crystal; space group; functional; result
Zr₆CO₂; #162; r2SCAN meta-GGA; "Zr 4d partial density of states at the Fermi level per eV per Zr atom 1.02; C 2p partial density of states at the Fermi level per eV per C atom 0.23; O 2p partial density of states at the Fermi level per eV per O atom 0.091"
LaAg₂Ga₂; #139; r2SCAN meta-GGA; "La 5d partial density of states at the Fermi level per eV per La atom 0.94; La 4f partial density of states at the Fermi level per eV per La atom 0.083; Ag 4d partial density of states at the Fermi level per eV per Ag atom 0.069; Ga 4s partial density of states at the Fermi level per eV per Ga atom 0.050; Ga 4p partial density of states at the Fermi level per eV per Ga atom 0.47"
Sr₂Pd₅Ga₄; #69; r2SCAN meta-GGA; "Sr 4d partial density of states at the Fermi level per eV per Sr atom 0.27; Pd 4d partial density of states at the Fermi level per eV per Pd atom 0.22; Ga 4s partial density of states at the Fermi level per eV per Ga atom 0.060; Ga 4p partial density of states at the Fermi level per eV per Ga atom 0.51"
SmNi₂B₂; #15; r2SCAN meta-GGA; "Sm 5d partial density of states at the Fermi level per eV per Sm atom 0.58; Ni 3d partial density of states at the Fermi level per eV per Ni atom 0.43; B 2p partial density of states at the Fermi level per eV per B atom 0.29"
CoInSn₂Te; #123; r2SCAN+rVV10; Te 5p partial density of states at the Fermi level per eV per Te atom 0.076
SrPdCuGa₂; #129; r2SCAN meta-GGA; "Sr 4d partial density of states at the Fermi level per eV per Sr atom 0.50; Pd 4d partial density of states at the Fermi level per eV per Pd atom 0.39; Cu 3d partial density of states at the Fermi level per eV per Cu atom 0.11; Ga 4s partial density of states at the Fermi level per eV per Ga atom 0.050; Ga 4p partial density of states at the Fermi level per eV per Ga atom 0.58"
Hf₄Cr₄Si₇; #139; r2SCAN meta-GGA; "Hf 5d partial density of states at the Fermi level per eV per Hf atom 0.60; Cr 3d partial density of states at the Fermi level per eV per Cr atom 0.87; Si 3p partial density of states at the Fermi level per eV per Si atom 0.12"
SnGe; #186; r2SCAN meta-GGA; "Sn 5s partial density of states at the Fermi level per eV per Sn atom 0.001; Sn 5p partial density of states at the Fermi level per eV per Sn atom 0.006; Ge 4s partial density of states at the Fermi level per eV per Ge atom 0.001; Ge 4p partial density of states at the Fermi level per eV per Ge atom 0.012"